First-principles data

intermetallic Mn$_3$FeAl$_4$ (P4/mmm, No. 123) (under biaxial strain of +3% in the (110) plane, other dimensions fixed) was studied in GGA-PBEsol (remark: doubtful), where its maximum first-shell Mn–neighbour separation r$_{max}$ equals 3.253 Å.